First-principles data

In3(BF4)F2 in Cmcm, electrons in the conduction band by r2SCAN with spin–orbit coupling -> Seebeck coefficient at 300 K (doping 1e+18 per cm³) -552 μV/K, Seebeck coefficient at 300 K (doping 1e+19 per cm³) -355 μV/K, Seebeck coefficient at 300 K (doping 1e+20 per cm³) -168 μV/K, Seebeck coefficient at 300 K (doping 1e+21 per cm³) -50 μV/K